Computed values

When CaMgF<sub>4</sub> (No. 15) is calculated with r2SCAN, the elastic stiffness constant C<sub>11</sub> is 158 GPa, the elastic stiffness constant C<sub>12</sub> is 42.1 GPa, the elastic stiffness constant C<sub>13</sub> is 68.7 GPa, the elastic stiffness constant C<sub>22</sub> is 131 GPa, the elastic stiffness constant C<sub>23</sub> is 58.2 GPa and the elastic stiffness constant C<sub>33</sub> is 146 GPa.
We ran r2SCAN on Cu2RhO2(SeO4) (C2/c) and found that its elastic stiffness constant C<sub>46</sub> is 2.3 GPa.
When Ca<sub>2</sub>GaAlO<sub>5</sub> (No. 46) is calculated with r2SCAN, the elastic stiffness constant C<sub>44</sub> is 68.3 GPa, the elastic stiffness constant C<sub>55</sub> is 89.3 GPa and the elastic stiffness constant C<sub>66</sub> is 99.4 GPa.
We ran r2SCAN on Zr<sub>4</sub>Ni (No. 2) and found that its elastic stiffness constant C<sub>45</sub> is 1.2 GPa, its elastic stiffness constant C<sub>46</sub> is -2.8 GPa and its elastic stiffness constant C<sub>56</sub> is 0.1 GPa.
We ran r²SCAN+rVV10 on SnN<sub>2</sub>S<sub>2</sub> (No. 12) and found that its elastic stiffness constant C<sub>11</sub> is 88.2 GPa, its elastic stiffness constant C<sub>12</sub> is 23.0 GPa, its elastic stiffness constant C<sub>13</sub> is 4.1 GPa, its elastic stiffness constant C<sub>22</sub> is 87.4 GPa, its elastic stiffness constant C<sub>23</sub> is 4.5 GPa and its elastic stiffness constant C<sub>33</sub> is 13.3 GPa.
We ran r²SCAN+U on Sr<sub>3</sub>FeGe<sub>2</sub>O<sub>9</sub> (No. 164) and found that its elastic stiffness constant C<sub>11</sub> is 298 GPa, its elastic stiffness constant C<sub>12</sub> is 80.7 GPa, its elastic stiffness constant C<sub>13</sub> is 73.0 GPa, its elastic stiffness constant C<sub>33</sub> is 324 GPa, its elastic stiffness constant C<sub>44</sub> is 87.1 GPa and its elastic stiffness constant C<sub>14</sub> is 28.1 GPa.
When C<sub>16</sub>H<sub>18</sub>S<sub>2</sub> (No. 2) is calculated with r²SCAN+rVV10, the elastic stiffness constant C<sub>44</sub> is 6.0 GPa, the elastic stiffness constant C<sub>55</sub> is 7.0 GPa, the elastic stiffness constant C<sub>66</sub> is 5.0 GPa, the elastic stiffness constant C<sub>14</sub> is -0.2 GPa, the elastic stiffness constant C<sub>15</sub> is 1.1 GPa and the elastic stiffness constant C<sub>16</sub> is 1.3 GPa.
When CrVSe3 (P21/m) is calculated with r2SCAN, the elastic stiffness constant C<sub>46</sub> is 11.9 GPa.